First-principles data

formula & space group & theory & remark & largest site-resolved magnetic moment [μ_B] & magnetisation μ_0M [T] & energy gain of the FM state over the most stable alternative spin configuration [meV per magnetic atom] \\
\hline
GaHg7Ag16GdGe7Te16Se16 & No. 3 & r²SCAN+rVV10 & the magnetic order is undecided & 7.02 & 0.04 & 0.0 \\